Calculated properties

Q: What does r2SCAN+D3(BJ) give for a Te$_{i}^{×}$ center in 2H-NbTe$_2$ in P6$_3$/mmc (24-atom cell)?
A: The maximum change in position of a host atom is 0.316 Å.